DFT results

| Crystal | Space group | expt. | Functional | Result |
|---|---|---|---|---|
| Ga2NiMn | P4/mmm | - | DFT (r2SCAN) | volume magnetization μ0M 0.69 T; spin polarization P at the Fermi energy 8 % |
| Cu3(CO3)2(OH)2 | P2_1/c | - | DFT (r2SCAN) | volume magnetization μ0M 0.077 T |
| Ni2Fe3SnP6O24 | R3 | - | DFT (r2SCAN) | volume magnetization μ0M 0.49 T; spin polarization P at the Fermi energy 100 % |
| IrBa3O7 | P4/mbm | - | DFT (r2SCAN) | volume magnetization μ0M 0.067 T; spin polarization P at the Fermi energy 100 % |
| In3Bi2O8 | C2/m | - | DFT (r2SCAN) | volume magnetization μ0M 0.044 T; spin polarization P at the Fermi energy -18 % |
| CoFe3 | R-3m | CoFe3 (phase not stated): saturation magnetisation = 2.504 T (298 K) | DFT (r2SCAN) | volume magnetization μ0M 2.49 T; spin polarization P at the Fermi energy -20 % |
| VFr3OF5 | I4mm | - | r2SCAN+U | volume magnetization μ0M 0.053 T |
| RbCaCrCl6 | P-31c | - | r2SCAN+U+rVV10 | volume magnetization μ0M 0.13 T |
| Cu3Pt4Fe2 | C2/m | - | DFT (r2SCAN) | volume magnetization μ0M 0.74 T; spin polarization P at the Fermi energy -36 % |
| Ru5V4Ge | P4/mmm | - | DFT (r2SCAN) | volume magnetization μ0M 0.29 T; spin polarization P at the Fermi energy 71 % |
| Ni3Co | I4/mmm | Co0.25Ni0.75 (alloy, Fm-3m): saturation moment per atom = 0.89 μB | DFT (r2SCAN) | volume magnetization μ0M 1.10 T; spin polarization P at the Fermi energy -76 % |
| Ni2BiSr5O10 | I4/mmm | - | r2SCAN+U | volume magnetization μ0M 0.047 T; spin polarization P at the Fermi energy 93 % |